With r²SCAN, we obtain for Ta2CrPt9 in No. 123 a Ta magnetic moment of 0.08 μB and a Cr magnetic moment of 3.59 μB.
With r2SCAN shifted to the HSE06 gap, we obtain for AgSeH in Ama2 a computed offset of the absorption onset above the band gap of 0.03 eV, a direct absorption edge (α = 10 μm⁻¹) of 2.79 eV, a direct-transition absorption coefficient α(589 nm) of 2.9 per μm and a theoretical maximum power conversion efficiency of a 0.5 μm thick solar cell from direct absorption of 30.3 %.